DFT results

When the Si_{i} defect in SrSiN2 (P21/c) is calculated with HSE06 (remark: further charges may be stable), the (4+/2+) level relative to the valence band maximum is 0.64 eV, the (4+/2+) level's depth below the conduction band minimum is 3.44 eV, the (2+/+) level relative to the valence band maximum is 2.06 eV, the (2+/+) level's depth below the conduction band minimum is 2.01 eV, the (+/0) level relative to the valence band maximum is 2.47 eV and the donor ionization energy (+/0) is 1.60 eV. We ran r²SCAN with HSE06 band edges on the N_{O} defect in Ba2SrO3 (Immm) (Wyck. 2d, x/a = 0.5, y/b = 0, z/c = 0.5) and found that its acceptor ionization energy (0/-) is 2.21 eV and its (0/-) level's depth below the conduction band minimum is 1.33 eV. When the O_{i} defect in magnesium selenite (Pnma) is calculated with r²SCAN with HSE06 band edges, the (-/2-) level relative to the valence band maximum is 3.60 eV and the (-/2-) level's depth below the conduction band minimum is 2.02 eV. We ran HSE06 on Ti on Ta's site in TbTaO4 (C2/c) (remark: further charges may be stable; 4f levels left out) and found that its (2+/+) level relative to the valence band maximum is 0.60 eV, its (2+/+) level's depth below the conduction band minimum is 5.11 eV, its (+/-) level relative to the valence band maximum is 1.01 eV, its (+/-) level's depth below the conduction band minimum is 4.70 eV, its (-/2-) level relative to the valence band maximum is 4.92 eV and its (-/2-) level's depth below the conduction band minimum is 0.78 eV. We ran r²SCAN+rVV10 with HSE06 band edges on the F_{Se} defect in CsSnSe3 (P-1) (2i position, fractional coordinates 0.34, 0.21, 0.95) (remark: further charges may be stable) and found that its (+/-) level relative to the valence band maximum is 1.52 eV and its (+/-) level's depth below the conduction band minimum is 0.37 eV. We ran r²SCAN on the Li_{i}–Al_{Si} center in α-quartz silicon(IV) oxide (P3221) and found that its (+/0) level relative to the valence band maximum is -0.12 eV. We ran HSE06 on the Na_{Rh} defect in O3-NaRhO2 (R-3m) and found that its (+/0) level relative to the valence band maximum is 0.64 eV, its donor ionization energy (+/0) is 2.58 eV, its acceptor ionization energy (0/-) is 0.91 eV, its (0/-) level's depth below the conduction band minimum is 2.31 eV, its (-/2-) level relative to the valence band maximum is 1.44 eV and its (-/2-) level's depth below the conduction band minimum is 1.78 eV. When the Cl_{S} defect in argyrodite-type Ag7TaS6 (Pc) (Wyckoff site 2a, x = 0.94, y = 0.25, z = 0.36) is calculated with HSE06, the (+/0) level relative to the valence band maximum is 1.67 eV and the donor ionization energy (+/0) is 0.02 eV. We ran r²SCAN with HSE06 band edges on the Pb_{Na} defect in NaPbB5O9 (P21/c) (remark: further charges may be stable) and found that its (+/0) level relative to the valence band maximum is 4.54 eV, its donor ionization energy (+/0) is 1.40 eV, its acceptor ionization energy (0/-) is 5.07 eV and its (0/-) level's depth below the conduction band minimum is 0.88 eV. When the As_{Se} defect in HgInAsSe (R3m) is calculated with HSE06, the (+/0) level relative to the valence band maximum is 0.00 eV, the donor ionization energy (+/0) is 0.20 eV, the acceptor ionization energy (0/-) is 0.02 eV and the (0/-) level's depth below the conduction band minimum is 0.18 eV. We ran r²SCAN with HSE06 band edges on the Tm_{Zn} defect in ZnRh2Se4 (Fd-3m) (remark: further charges may be stable; 4f levels left out) and found that its (+/0) level relative to the valence band maximum is 1.31 eV and its donor ionization energy (+/0) is 0.02 eV. We ran r²SCAN with HSE06 band edges on the C_{N} defect in YWN3 (C2/c) (Wyckoff position 8f (0.14, 0.5, 0.44)) (remark: further charges may be stable) and found that its (3+/-) level relative to the valence band maximum is 1.32 eV and its (3+/-) level's depth below the conduction band minimum is 2.05 eV.